formula	space group	theory	remark	net magnetic moment per formula unit [μB]
AuCsO<sub>2</sub>	C2/c, monoclinic	r2SCAN	-	0.00
FePdPt6	Fm-3m	r2SCAN	-	5.83
Sm<sub>3</sub>Ge<sub>2</sub>Si<sub>2</sub>	Immm, orthorhombic	r2SCAN	4f moments left out	0.00
TiMoWO9	P4mm	HISS	another spin order may be lower	2.00
NbFe<sub>2</sub>Sb	Fm-3m, cubic	r2SCAN+rVV10	-	0.00
BiFeP	P2<sub>1</sub>/c, monoclinic	PBE	-	0.00
FeMn	P6mm, hexagonal	EV93	another spin order may be lower	6.00
vanadium(III) oxyfluoride (VOF)	P4<sub>1</sub>2<sub>1</sub>2, tetragonal	HISS	-	2.00
CaV(CO3)2	R-3	r2SCAN+U	-	3.0
Tl<sub>3</sub>RbTe<sub>4</sub>	C2, monoclinic	r2SCAN	-	0.00
Cu<sub>2</sub>Li<sub>5</sub>Ge<sub>2</sub>	P-3m1, trigonal	PBE	-	0.00
InCd<sub>4</sub>O<sub>5</sub>	I4/m, tetragonal	PBEsol	-	0.00